Computed values

When KCaCO3F [P-6m2] is calculated with HSE06@PBE, the theoretical smallest direct gap is 6.234 eV. We ran PBE on Zr2ZnGa7 [Immm] and found that its volume is 17.9 Å³/atom. We ran PBEsol on silver gallium ditelluride (AgGaTe2) [I-42d] and found that its density is 6.024 g/cm³, its mean distance to the nearest neighbour is 2.663 Å, its lattice constant a is 6.270 Å, its lattice constant c is 12.14 Å and its mean distance from Ga to its 4 nearest neighbours is 2.638 Å. When it is measured, the density is 6.05 g/cm³ (chalcopyrite, X-ray) and a = 6.301, c = 11.96 Å (chalcopyrite, 298 K). We ran r2SCAN on Pr2(O2)3 [R-3c] and found that its volume is 13.4 Å³/atom.